DFT results

r2SCAN meta-GGA run on Ta₅GaSi₂ in Fmmm, Cd_Ga defect, 1 in 4 finished: substitutional energy = 2.21 eV
PET-OMAD-S (machine-learned potential) run on Ba₂Pt₃PdGa₄ in C222, Sn_Ga defect (site 2 of 3), 1 in 12 finished: substitutional energy = 0.04 eV